Computed values

r²SCAN gives the Au–Ga antisite pair in Ga₅Au₃Sr₂ in Ibam (charge: 0) an E_f (close antisite pair) of 0.25 eV. r²SCAN gives the N–Si antisite pair in β-silicon nitride (charge: 0) an E_f (close antisite pair) of 10.79 eV. r²SCAN gives the Pd–V antisite pair in PdVTi₄ in C2/m (charge: 0) an E_f (close antisite pair) of 0.33 eV. r²SCAN gives the Rh–Si antisite pair in RhLaSi₂ in Cmcm (charge: 0) an E_f (close antisite pair) of 0.30 eV. r²SCAN gives the Ge–W antisite pair in tungsten digermanide in I4/mmm (charge: 0) an E_f (close antisite pair) of 4.37 eV. r²SCAN predicts that Ir and Ta on each other's sites in L12 TaIr3 in Pm-3m (charge: 0) has an E_f (close antisite pair) of 4.02 eV. r2SCAN+rVV10 predicts that the Mo–Te antisite pair in 3R-molybdenum ditelluride (charge: 0) has an E_f (close antisite pair) of 6.12 eV. r²SCAN gives the Li–Sm antisite pair in SmLi₃Sb₂ in P3̄m1 (charge: 0) an E_f (close antisite pair) of 1.83 eV.